{"compound": "Cl9 Li1 Rb3 Sc2", "space_group": "P-3m1", "method": "r²SCAN+rVV10", "ΔE_hull [meV/atom]": 17, "cohesive energy E_c [eV atom⁻¹]": 4.00, "DOS(E_F) [per eV per atom]": 0.29, "band value of the electronic specific heat coefficient [mJ/(mol K²)]": 10.5, "crystallographic density D_x [g/cm3]": 2.91}
{"compound": "MgIrPtB", "space_group": "Amm2", "method": "r2SCAN meta-GGA", "ΔE_hull [meV/atom]": 75, "cohesive energy E_c [eV atom⁻¹]": 5.71, "DOS(E_F) [per eV per atom]": 0.21, "band value of the electronic specific heat coefficient [mJ/(mol K²)]": 2.00, "crystallographic density D_x [g/cm3]": 13.34, "formation energy with SOC [eV atom⁻¹]": -0.515}
{"compound": "HfTiCoSi2", "space_group": "I-4m2", "method": "PBEsol+DMFT", "electronic specific heat coefficient [mJ/(mol K²)]": 27.640}
{"compound": "Ba1 Ge1 Ni1 Sr1", "space_group": "R3m", "method": "r²SCAN+rVV10", "ΔE_hull [meV/atom]": 116, "cohesive energy E_c [eV atom⁻¹]": 3.68, "DOS(E_F) [per eV per atom]": 0.74, "band value of the electronic specific heat coefficient [mJ/(mol K²)]": 7.00, "crystallographic density D_x [g/cm3]": 4.47}
{"compound": "Ga1 Ir1 Mg1 Zr1", "space_group": "F-43m", "method": "r2SCAN meta-GGA", "lowest zone-center optical phonon frequency (negative if imaginary) [cm⁻¹]": 136.0, "linear CTE α_avg (300 K) [×10⁻⁶ K⁻¹]": 10.18, "Grüneisen parameter at 300 K": 1.976, "Cp (300 K) [J/(mol K)]": 94.16, "entropy S at T = 298.15 K [J/(mol K)]": 127.56}
{"compound": "O4 Pd1 Zn2", "space_group": "P4122", "method": "r2SCAN meta-GGA", "C_V at 50 K [J/(mol K)]": 18.2, "C_V at 100 K [J/(mol K)]": 52.5, "C_V at 200 K [J/(mol K)]": 105.0, "C_V at 298 K [J/(mol K)]": 133.7, "C_V at 600 K [J/(mol K)]": 162.4, "C_V at 1000 K [J/(mol K)]": 170.1}
{"compound": "B4 Co1 Cu3 Fe4", "space_group": "Amm2", "method": "PBEsol+DMFT", "electronic specific heat coefficient [mJ/(mol K²)]": 123.5}
{"compound": "Mg14 Sc1 Zr1", "space_group": "P4/mmm", "method": "r2SCAN meta-GGA", "ΔE_hull [meV/atom]": 31, "cohesive energy E_c [eV atom⁻¹]": 2.09, "DOS(E_F) [per eV per atom]": 0.54, "band value of the electronic specific heat coefficient [mJ/(mol K²)]": 20.5, "crystallographic density D_x [g/cm3]": 2.21}